Computed values

[r2SCAN] ZrTi2Sb (Cmcm): conventional cell volume (Z = 4) = 320.0 Å³, volume per atom = 20.00 Å³
[PET-MAD-S 1.6+D3(BJ) (machine-learned potential)] CaPbF6 (R-3): unit cell volume (hexagonal axes, Z = 3) = 295.2 Å³
[PBEsol] Cu₂Se₄ZnZr (I-42m, no. 121): unit-cell volume = 359.6 Å³, number of atoms in the cell = 16
[r2SCAN] URuIn5 (P4/mmm) (remark: not the ground state): cell volume V = 162.1 Å³, number of formula units Z = 1, volume per atom = 23.16 Å³
[r2SCAN] P₃Sc₃Zr (P2₁3, no. 198): unit cell volume (28 atoms) = 498.4 Å³
[MACE-MPA-0 (machine-learned potential)] KMo2O4 (Fd-3m) (remark: not the ground state): volume of the unit cell = 878.2 Å³, number of formula units Z = 8
[SevenNet-0 (machine-learned potential)] Co₂Ga₃Mn (P4/mmm, no. 123) (remark: doubtful: it relaxed to a cell whose proportions differ from the given one's by over 8%): volume of the unit cell (6 atoms) = 74.46 Å³, volume per atom = 12.41 Å³
[r2SCAN] CdTiTeO6 (P312): volume of the conventional unit cell = 110.9 Å³, number of formula units Z = 1, volume per atom = 12.32 Å³
[PBEsol] CaO₆SnTi₂ (Pmm2, no. 25): volume of the unit cell = 128.9 Å³, number of atoms in the cell = 10, volume per atom = 12.89 Å³
[r2SCAN] Mn₃Ru (Cmcm, no. 63): volume of the conventional unit cell (16 atoms) = 222.1 Å³
[PBEsol] Bi₂O₆RuSc (R3, no. 146): conventional cell volume (hexagonal axes, Z = 3) = 382.0 Å³
[r²SCAN+U] Ba₇Ca₂Mn₅O₂₀ (R-3m, no. 166): volume of the unit cell (hexagonal axes, 102 atoms) = 1510 Å³
[PBEsol] PbSeSnTe (Pmm2, no. 25): volume of the conventional unit cell = 121.8 Å³, number of atoms in the cell = 4, volume per atom = 30.45 Å³
[PBEsol] LiO₂Y (P6₃/mmc, no. 194): unit cell volume = 118.6 Å³, number of formula units Z = 2
[PET-OMat-S (machine-learned potential)] CoNiSi₄ (R-3m, no. 166): volume of the conventional unit cell (hexagonal axes) = 233.1 Å³, number of formula units Z = 3, volume per atom = 12.95 Å³
[PBEsol] Ga₂IrO₆ (Pnnm, no. 58): unit cell volume (Z = 2) = 194.2 Å³
[rev-vdW-DF2] BiC₄F₃O₁₂Rb₄SSr₃ (Pmm2, no. 25): unit-cell volume = 486.4 Å³, number of atoms in the cell = 28, volume per atom = 17.37 Å³
[HSE06] AgI₄Li₃ (Fmm2, no. 42): cell volume = 1076 Å³, number of atoms in the cell = 32, volume per atom = 33.61 Å³
[PET-MAD-S 1.6 (machine-learned potential)] Al₄FeGe₂Sc₂ (I4/mmm, no. 139): unit cell volume (18 atoms) = 303.5 Å³
[AM05] L12 AuNi₃: unit cell volume = 47.93 Å³, number of atoms in the cell = 4, volume per atom = 11.98 Å³
[PBEsol] Ge₅SnV₄ (Imm2, no. 44): volume of the unit cell = 342.0 Å³, number of formula units Z = 2, volume per atom = 17.10 Å³
[OFR2] HfNiRhZn (I-4m2, no. 119): cell volume V (8 atoms) = 113.5 Å³
[r²SCAN+D3(BJ)] body-centered cubic molybdenum: unit cell volume = 30.87 Å³, number of atoms in the cell = 2, volume per atom = 15.44 Å³
[HSE06] ZnGaBO4 (I-4): unit-cell volume = 147.6 Å³, number of formula units Z = 2
[r2SCAN] Ba2Mg4P2SbAs (I4mm): unit cell volume = 608.3 Å³, number of formula units Z = 2, volume per atom = 30.41 Å³
[r²SCAN+U] iron(III) arsenate (P-42₁m, no. 113): unit cell volume (Z = 2) = 117.2 Å³
[PBEsol] ordered Rb₀.₅Li₀.₅Br (Immm, no. 71): volume of the unit cell = 489.0 Å³, number of atoms in the cell = 16
[r2SCAN] ScSe₅Y₄ (I4/mmm, no. 139): unit cell volume = 465.0 Å³, number of formula units Z = 2
[PET-OMAD-S (machine-learned potential)] Zr4NbN5 (R-3m): cell volume (hexagonal axes, 30 atoms) = 345.3 Å³, volume per atom = 11.51 Å³
[r²SCAN+rVV10] MnAlSi (Fdd2): volume of the conventional unit cell = 294.2 Å³, number of atoms in the cell = 24
[PBEsol] B₄CoPd₇ (Amm2, no. 38): volume of the unit cell = 267.7 Å³, number of formula units Z = 2
[PBEsol] Mo2W2PdPt7 (Pmm2): cell volume V (12 atoms) = 178.5 Å³